AlCr2S4 (space group Fd-3m) / r²SCAN / EFG asymmetry parameter η at the S site: 0.00 / S NQCC (absolute value): 9.13 MHz / frequency of the uppermost S NQR line: 4.56 MHz
Cr/Si(100) stack / r²SCAN / interface energy: 0.886 J m-2
NbPd6Zn (space group P4/mmm) / r²SCAN / energy below which phonons contribute half of the electrical resistivity at 77 K: 13 meV
C11H11ClN2O3 (space group P-1) / r2SCAN+rVV10 / V/N: 9.4 Å3/atom
MgCrPd6 (space group P4/mmm) / r²SCAN / total magnetic moment per atom: 0.00 μB per atom
Nb3Mo4Cr (space group P4/mmm) / r²SCAN / nearest-neighbour bond length d(Mo–Cr): 2.67 Å / nearest-neighbour bond length d(Nb–Mo): 2.76 Å
Y2V2Fe15 (space group R-3m) / r²SCAN / formation energy: -0.01 eV per atom
alpha-PbO2-type GeO2 (space group Pbcn), +0.75% biaxial strain in the (001) plane / LAK / strain energy per atom: 1.035 meV/atom / mean in-plane stress σ_∥ (positive = tensile): 3.791 GPa
LaInO3 (space group R-3c) / r²SCAN / mean Bader charge on lanthanum atoms: 2.14 e / mean Bader charge on indium atoms: 1.95 e / mean Bader charge on oxygen atoms: -1.36 e
MgWNi6 (space group P4/mmm) / r²SCAN / L* value: 84 / a* (CIELAB colour): 1 / b* (CIELAB color): -1 / C* value in CIELAB color space: 2
La2Pd4Zn3 (space group Cmce) / r²SCAN / Im ε_inter at ħω = 3 eV: 13 / Im ε_inter at ħω = 5 eV: 7.3
TaZnAl (space group Amm2) / r²SCAN / g(E_F): 0.18 per eV per atom
Co2O3 (space group Pbca) / r2SCAN+U / band gap pressure coefficient: 5.6 meV/GPa / theoretical slope of E_g versus the natural logarithm of volume: -1.56 eV / bulk modulus B: 279 GPa
CuAl2(SeO3)4 (space group P2_1/c) / r2SCAN+rVV10 / E_hull: 5 meV/atom / crystal binding energy relative to isolated atoms: 4.48 eV per atom / mass per unit volume: 4.19 g/cm3
Th5Sb4As (space group R-3m) / r2SCAN+rVV10 / formation energy: -1.18 eV per atom
NiFeGaO4 (space group Imma) / r2SCAN+U / magnetic polarization J: 0.49 T